First-principles data

| crystal | symmetry | system | functional | remark | result |
|---|---|---|---|---|---|
| rhombohedral NbBSe | R-3m | - | LDA | - | V/N 14.5 Å³ per atom |
| orthorhombic Sc2HfRu2 | Cmmm | - | r²SCAN | - | σ_abs/V for a small spherical nanoparticle in water at λ = 400–700 nm 13 μm²/μm³; σ_abs/V for a small spherical nanoparticle in water at λ = 700–1350 nm 4.6 μm²/μm³ |
| zinc blende ZnS | - | interstitial ruthenium diffusion, 2+ charge state | RPA+ on HSE06's orbitals | If the spin changes on the way, to 2 unpaired electrons, the barrier in r2SCAN in the smaller cell could be as low as 1.80 eV; If the spin changes on the way, to 4 unpaired electrons, the barrier in r2SCAN could be as low as 1.71 eV; If the spin changes on the way, to 4 unpaired electrons, the barrier in HSE06 could be as low as 1.87 eV; this method missed its lab check | three-dimensional diffusion barrier 2.58 eV |
| orthorhombic V3Ru(001) slab | Cmcm | t_film = 4.2 Å | r²SCAN | - | electronic DOS in a window of about ±0.2 eV centered on the Fermi energy 1.391 states/eV per atom |
| monoclinic lithium azide | C2/m | - | r²SCAN | - | N 2p PDOS per atom integrated over occupied states 3.3; DOS-weighted average of E − E_VBM over occupied N 2p states -4.63 eV |
| Bi3(TeO6)(BO3) | P63 | at 600 K | r²SCAN | - | third-order force as a percentage of the second-order force for classical thermal displacements 19; percentage contribution of four-phonon processes to the scattering of heat-carrying phonons 14; percentage contribution of tunneling to thermal conductivity 40 |
| tetragonal BiInSn2Te4 | I-4m2 | - | r2SCAN+rVV10 | - | reflectivity (450 nm) 70 %; reflectivity (550 nm) 68 %; reflectivity (633 nm) 68 %; reflectivity (650 nm) 68 % |
| orthorhombic TaMnCo | Imma | - | r²SCAN | - | imaginary part of the interband dielectric function at 3 eV 19; imaginary part of the interband dielectric function at 5 eV 11 |
| monoclinic Lu(TeO3)F | P21/m | - | r2SCAN shifted to the HSE06 gap | - | direct optical absorption onset E_onset at 1 μm⁻¹ 4.57 eV; calculated absorption threshold measured from the band-gap energy 0.09 eV; direct optical absorption onset E_onset at 10 μm⁻¹ 5.33 eV; optical absorption coefficient for vertical transitions at a wavelength of 589 nm 0.00 per μm; ideal solar cell efficiency η (thickness L = 0.5 μm, direct absorption) 0.0 % |
| FeTi2O5 | C2/c | - | HSE06 | - | calculated E_gap 1.95 eV |
| rhombohedral BaY2Rh9 | R-3m | - | r²SCAN | - | Ba 5d partial density of states at the Fermi level per eV per Ba atom 0.28; Y 4d partial density of states at the Fermi level per eV per Y atom 0.22; Rh 4d partial density of states at the Fermi level per eV per Rh atom 1.11 |
| tetragonal Al2BiAs | I-42d | - | AFQMC on cohesion (with the RPA's size correction) | - | E_coh (AFQMC) 3.47 eV per atom; proportion of the cohesion energy arising from correlation effects 47.3 % |
| orthorhombic HgRhSiO4(OH) | Pnma | - | PBEsol | - | calculated E_gap 0.95 eV |
| hexagonal La3Pd2PtSn3 | P-62m | - | r²SCAN | - | reflectivity (450 nm) 49 %; reflectivity (550 nm) 50 %; reflectivity (633 nm) 54 %; reflectivity (650 nm) 55 % |
| hexagonal LaPd3Zn2 | P6/mmm | - | r²SCAN | - | plasma frequency ωp 4.59 eV; root-mean-square Fermi velocity 5.93 ×10⁵ m/s; product of electrical resistivity ρ and carrier mean free path λ 14.9 ×10⁻¹⁶ Ω m²; minimum plasma frequency 3.56 eV; largest principal plasma frequency 6.15 eV; ρλ along the most favorable axis 9.47 ×10⁻¹⁶ Ω m² |
| CaSnO3 | Pnma | Nb substituting for Sn, 1 in 8 | r²SCAN | - | substitution energy E_sub -2.41 eV |
| orthorhombic BaNb2Ni | Amm2 | - | r²SCAN | - | net magnetization 0.04 μ_B/atom |
| trigonal In3Ga8Sn | P3m1 | 119Sn Mössbauer parameters | r²SCAN | - | Sn IS vs. CaSnO3 or SnO2 3.03 mm/s; quadrupolar splitting for Sn 0.31 mm/s; electric field gradient Vzz at Sn -3.76 ×10²¹ V/m²; electric field gradient asymmetry η at the tin nucleus 0.00 |
| orthorhombic MgBe2H6 | Ibam | - | r2SCAN shifted to the HSE06 gap | - | a-axis refractive index at 589 nm 1.74; real part of the refractive index for E ∥ b at 589 nm 1.70; n (E ∥ c, λ = 589 nm) 1.70 |
| tetragonal Ba2Au4AlSi3 | P-4m2 | - | r²SCAN | - | average atomic basin volume of barium from Bader analysis 24.1 Å³; average atomic basin volume of gold from Bader analysis 26.2 Å³; average atomic basin volume of aluminum from Bader analysis 9.8 Å³; average atomic basin volume of silicon from Bader analysis 17.4 Å³ |
| CoNi5 | P-62m | - | PBEsol | - | B0 232 GPa |
| SmSBr | Pmmn | - | r2SCAN+rVV10 | - | formation enthalpy -2.28 eV per atom |
| cubic silver thioarsenate | P-43n | - | r²SCAN | - | ΔE_hull 34 meV atom⁻¹; cohesive energy (E_coh) 3.03 eV per atom; density 5.05 g/cm^3 |
| smithsonite (zinc carbonate) | - | - | r²SCAN | - | mean Bader charge on zinc atoms 1.46 e; mean Bader charge on carbon atoms 2.38 e; mean Bader charge on oxygen atoms -1.28 e |